Calculated properties

formula  symmetry  system  method  result
Dy2CuB8O16  P21/c  at 300 K  r2SCAN  phonon thermal conductivity along the a axis 6.1 W/(m K); lattice thermal conductivity along [010] 3.3 W/(m K); κL,c 3.1 W/(m K)
tetragonal CaCuFS  P4/nmm  copper vacancy defect (VCu), in the growth that favours it most  r2SCAN with HSE06 band edges  defect formation energy with EF halfway between the VBM and CBM -0.48 eV